First-principles data

Formula, Space group, System, Method, Remark, Workfunction [eV]
Ti2CrPt, P4/mmm, "(001) surface, ending in Ti over Cr", r²SCAN, -, 3.52
Bi2O2BrI, -, "neutral Bi(I) in a sheet, 24 atoms per supercell", DFT-LDA, doubtful, 5.91